First-principles data

Calculations on NaAlSiTe4 (space group I222) with r²SCAN+rVV10 yield a conventional cell volume (14 atoms) of 456.4 Å³. Calculations on Mn2SnVO6 (space group P1, no. 1) with r²SCAN+U yield a conventional cell volume of 113.6 Å³ and a number of atoms in the cell of 10.